First-principles data

According to MACE-MPA-0 (machine-learned potential), TiMo₂Al₂ (P4/mbm) has a conventional cell volume of 154.6 Å³ and a number of formula units Z of 2. According to HSE06 hybrid DFT, Zr₄NiPd (I422) has a cell volume V (12 atoms) of 230.4 Å³ and a volume per atom of 19.20 Å³. According to mBEEF, W₂AlC (P6₃/mmc) has a volume of the conventional unit cell of 103.3 Å³ and a number of atoms in the cell of 8. According to GGA-PBEsol, Na₂LaYSe₄ (P2/m) has a unit-cell volume of 210.7 Å³ and a number of atoms in the cell of 8. At the r2SCAN+rVV10 level, Cs₂Sr₂Nb₃O₁₀ (I4/mmm) shows a unit cell volume of 512.7 Å³ and a number of atoms in the cell of 34. According to PET-MAD-S 1.6 (machine-learned potential), K₂HfWO₆ (Fm-3m) has a cell volume V of 517.7 Å³ and a number of atoms in the cell of 40. At the MACE-MPA-0 (a learned potential that was trained on PBE), at its own relaxed structure and not DFT's level, TaCl₃ (C2/m) shows a unit-cell volume of 386.4 Å³ and a number of formula units Z of 4. At the GFN1-xTB (tight binding) level, GaAl₂P₃ (C222) shows a volume of the conventional unit cell of 522.0 Å³, a number of formula units Z of 4 and a volume per atom of 21.75 Å³. According to HSE06 hybrid DFT, FeF₄ (I4₁md) has a conventional cell volume (Z = 4) of 257.0 Å³ and a volume per atom of 12.85 Å³. According to rVV10, C₆F₄Cl₂ (P2₁/c) has a volume of the unit cell of 358.7 Å³ and a number of atoms in the cell of 24. According to r2SCAN meta-GGA, Pr₅Tl₃ (I4/mcm) has a conventional cell volume of 1021 Å³ and a number of formula units Z of 4. At the PET-OMAD-S (machine-learned potential) level, ZrTi₄N₅ (R-3m) shows a cell volume V (hexagonal axes) of 293.1 Å³ and a number of formula units Z of 3. According to r2SCAN+U+rVV10, Fe₇Ti₅O₁₈ (P1) has a cell volume (Z = 1) of 313.2 Å³. At the PET-MAD-S 1.6 (machine-learned potential) level, ordered YSc₀.₅In₀.₅N₂ (R3m) shows a unit cell volume (hexagonal axes) of 319.1 Å³ and a number of atoms in the cell of 24. According to r2SCAN+D3(BJ)-ATM, CsIn₂ (Imma) has a volume of the unit cell (Z = 4) of 429.8 Å³ and a volume per atom of 35.81 Å³. According to PET-OMAD-S (machine-learned potential), Nb has a volume of the conventional unit cell of 35.08 Å³ and a number of atoms in the cell of 2. According to r2SCAN meta-GGA, Ge₅Te₆ (P-31c) has a unit cell volume of 689.0 Å³, a number of atoms in the cell of 22 and a volume per atom of 31.32 Å³. According to r2SCAN+U, Cs₂Mg₃MoF₁₂ (C2/m) has a unit cell volume (36 atoms) of 570.6 Å³ and a volume per atom of 15.85 Å³. At the r2SCAN meta-GGA level, Zr2AlGe (Amm2) shows a unit cell volume of 153.6 Å³, a number of atoms in the cell of 8 and a volume per atom of 19.20 Å³. At the revPBE level, Pb3Ti2SiO9 (P4/mmm) shows a unit cell volume (Z = 1) of 181.5 Å³. According to r2SCAN+rVV10, Mg₂ThI₆ (P3m1) has a unit cell volume (Z = 1) of 315.8 Å³. According to GGA-PBEsol, Ag₃LiCd₂ (P-3m1) has a unit-cell volume (Z = 1) of 104.1 Å³ and a volume per atom of 17.35 Å³. At the r2SCAN meta-GGA level, BeInGaSe₄ (I-4) shows a cell volume of 337.4 Å³ and a number of formula units Z of 2. According to GGA-PBEsol, ordered Mo₁.₅W₁.₅Sn (R-3) has a unit cell volume (hexagonal axes, 48 atoms) of 785.3 Å³.